HfTa2CrC4 (space group C2/m) by r²SCAN => unit cell volume (Z = 2) 177.4 Å³
YMo2W2Cu3O12 (space group C2/m) by MACE-MPA-0 (machine-learned potential) => unit cell volume 465.6 Å³, number of formula units Z 2, volume per atom 11.64 Å³
GaAl2NP2 (space group Imm2) by PBEsol => cell volume (Z = 2) 200.4 Å³
Mo4S5Se3 (space group P3m1) by PBE+D3(BJ) => unit cell volume 217.7 Å³, number of formula units Z 1, volume per atom 18.14 Å³
RuCuAl2 (space group P4/mmm) by PBEsol => unit cell volume (Z = 1) 52.20 Å³, volume per atom 13.05 Å³
Sr2Ni2Al (space group Immm) by MACE-MPA-0 (machine-learned potential) => unit cell volume 234.1 Å³, number of atoms in the cell 10, volume per atom 23.41 Å³
Hf3ZrO8 (space group I-42m) by SevenNet-l3i5 (machine-learned potential) => volume of the unit cell 273.3 Å³, number of atoms in the cell 24, volume per atom 11.39 Å³
Sc2FeGa4Sn2 (space group I4/mmm) by PBEsol => unit cell volume 332.3 Å³, number of atoms in the cell 18